crystal, symmetry, theory, mean Bader effective charge Q_B of Ru [e], mean Bader effective charge Q_B of Rh [e], mean Bader effective charge Q_B of Pd [e]
Ru-Rh-Pd compound RuRh5Pd2, #139, r²SCAN, 0.27, -0.02, -0.09